Task: estimate the r2SCAN-L result for Sc3NiGa3Si2 (space group P-62m).
Answer: cell volume (Z = 1) 145.7 Å³

Task: estimate the DFT (PBEsol) result for Cr2CoB2 (space group Immm).
Answer: cell volume 85.75 Å³ and number of formula units Z 2